DFT results

* TiO2 (titania) (space group No. 154): rigid-ion Morse (force field) volume of the unit cell 172.7 Å³, number of atoms in the cell 9
* K2Co(SeO4)2·2H2O (space group No. 2): r2SCAN+U volume of the conventional unit cell 237.7 Å³, number of atoms in the cell 19
* Ca1 Li6 O6 Pb2 (space group No. 148): r2SCAN cell volume V (hexagonal axes, 45 atoms) 530.1 Å³
* C2 Cr1 Sc1 (space group No. 194): LDA volume of the conventional unit cell (Z = 2) 78.32 Å³
* Br1 Te2 Tl2 (space group No. 139): r2SCAN+rVV10 unit cell volume 338.6 Å³, number of atoms in the cell 10
* Cd2 Mg1 S2 Se4 Zn3 (space group No. 8): PBEsol cell volume (Z = 2) 569.1 Å³, volume per atom 23.71 Å³
* Al4 S4 Se1 Te1 (space group No. 8): rev-vdW-DF2 unit cell volume 447.4 Å³, number of formula units Z 2
* calcio-olivine (C2S): rigid-ion Morse (force field) volume of the unit cell (28 atoms) 387.9 Å³
* Ba2 O6 Sn1 Ti1 (space group No. 38): PBEsol unit cell volume (20 atoms) 268.5 Å³
* InGa4AlAs6 (space group P3m1): PET-MAD-S 1.6 (machine-learned potential) cell volume V 285.3 Å³, number of atoms in the cell 12
* Cu2 Mg1 (space group No. 139): r2SCAN unit-cell volume 83.06 Å³, number of atoms in the cell 6
* HfZrO4 (hafnium zirconate) (space group No. 4): PBEsol volume of the unit cell (12 atoms) 132.7 Å³
* RbGaSe2 (space group C2/m): r2SCAN volume of the conventional unit cell 539.0 Å³, number of formula units Z 4
* Co1 O4 V1 (space group No. 62): r2SCAN+U conventional cell volume 252.5 Å³, number of formula units Z 4, volume per atom 10.52 Å³
* Ba2 Bi1 In1 Se5 (space group No. 36): HSE06 conventional cell volume (Z = 4) 1115 Å³
* C4 Nb1 Si1 Ti2 (space group No. 156): PBEsol volume of the conventional unit cell 99.46 Å³, number of formula units Z 1, volume per atom 12.43 Å³
* Ti2PtPdIn2 (space group P-6m2): MACE-MPA-0 (machine-learned potential) cell volume V 104.8 Å³, number of atoms in the cell 6
* As1 Li6 N1 (space group No. 166): PBEsol volume of the conventional unit cell (hexagonal axes, 24 atoms) 360.2 Å³, volume per atom 15.01 Å³
* HfPd8 (space group I4/mmm): SevenNet-0 (machine-learned potential) conventional cell volume 283.8 Å³, number of atoms in the cell 18
* KY(TeO3)2 (space group Pnma): r2SCAN cell volume V (Z = 4) 704.4 Å³
* F1 Na1 Ni1 O4 S1 (space group No. 15): r2SCAN unit cell volume (32 atoms) 360.3 Å³
* cinnabar-type mercuric selenide: r2SCAN+D3(BJ) cell volume 158.6 Å³, number of formula units Z 3
* Pb4SnSTe4 (space group R3m): PET-OMAD-S (machine-learned potential) cell volume V (hexagonal axes, 30 atoms) 939.2 Å³
* Hg1 S1 Te1 Zn1 (space group No. 160): HSE06 volume of the unit cell (hexagonal axes) 328.1 Å³, number of formula units Z 3, volume per atom 27.34 Å³